First-principles data

At the r2SCAN+rVV10 level, zircon-type holmium orthovanadate shows an energy of the next band above the CBM at the same k-point, relative to the CBM of 0.71 eV, a minimum energy spacing between the highest and second-highest valence bands near the band edge of 0.06 eV, a lowest hole effective mass in any crystal direction of 3.43 m_0, an effective hole mass m_h* along the direction of largest mass of 6.66 m_0, an abs(E_v↑ − E_v↓) of 0.00 eV and a splitting between the top two valence bands at the VBM of 0.37 eV. At the r2SCAN level, BaAuO2 [C2/m] shows an energy of the next band above the CBM at the same k-point, relative to the CBM of 1.29 eV, a minimum energy spacing between the highest and second-highest valence bands near the band edge of 0.26 eV, a lowest hole effective mass in any crystal direction of 0.93 m_0, an effective hole mass m_h* along the direction of largest mass of 1.93 m_0, an abs(E_v↑ − E_v↓) of 0.00 eV and a splitting between the top two valence bands at the VBM of 0.31 eV.